r²SCAN run on orthorhombic La₅YIn₆ in Immm finished: E above hull = 22 meV/atom, cohesive energy = 3.82 eV atom⁻¹, Fermi-level density of states = 0.44 per eV per atom, Sommerfeld constant without mass enhancement = 12.5 mJ/(mol K²), mass per unit volume = 6.76 g/cm^3
r²SCAN run on Sc3CuIn2 in P4/mmm finished: E above hull = 22 meV/atom, cohesive energy = 3.92 eV atom⁻¹, Fermi-level density of states = 0.55 per eV per atom, Sommerfeld constant without mass enhancement = 7.80 mJ/(mol K²), mass per unit volume = 5.76 g/cm^3
r²SCAN run on triclinic VWIr₃ in P1̄ finished: E above hull = 93 meV/atom, cohesive energy = 7.17 eV atom⁻¹, Fermi-level density of states = 0.74 per eV per atom, Sommerfeld constant without mass enhancement = 8.70 mJ/(mol K²), mass per unit volume = 18.8 g/cm^3, DFT+SOC formation energy = -0.369 eV atom⁻¹
r²SCAN run on CuHg2BSe4 in I-4 finished: E above hull = 38 meV/atom, cohesive energy = 2.85 eV atom⁻¹, Fermi-level density of states = 0.002 per eV per atom, Sommerfeld constant without mass enhancement = 0.032 mJ/(mol K²), mass per unit volume = 7.32 g/cm^3, DFT+SOC formation energy = -0.212 eV atom⁻¹
r2SCAN+rVV10 run on rhombohedral K₄InNp₃Se₈ in R3̄m finished: E above hull = 35 meV/atom, cohesive energy = 4.27 eV atom⁻¹, Fermi-level density of states = 0.11 per eV per atom, Sommerfeld constant without mass enhancement = 4.2 mJ/(mol K²), mass per unit volume = 5.65 g/cm^3, DFT+SOC formation energy = -1.522 eV atom⁻¹
r²SCAN run on tetragonal ScFe₂Al₄ in I4/mmm finished: E above hull = 88 meV/atom, cohesive energy = 4.27 eV atom⁻¹, Fermi-level density of states = 0.53 per eV per atom, Sommerfeld constant without mass enhancement = 8.82 mJ/(mol K²), mass per unit volume = 4.22 g/cm^3
r²SCAN run on tetragonal Sr₂Cu₄SnGe₃ in P4̄m2 finished: E above hull = 46 meV/atom, cohesive energy = 3.76 eV atom⁻¹, Fermi-level density of states = 0.37 per eV per atom, Sommerfeld constant without mass enhancement = 8.7 mJ/(mol K²), mass per unit volume = 6.60 g/cm^3, DFT+SOC formation energy = -0.350 eV atom⁻¹
r²SCAN run on tetragonal Cu₂AsS₄ in I4̄2m finished: E above hull = 73 meV/atom, cohesive energy = 3.40 eV atom⁻¹, Fermi-level density of states = 0.81 per eV per atom, Sommerfeld constant without mass enhancement = 13.30 mJ/(mol K²), mass per unit volume = 3.92 g/cm^3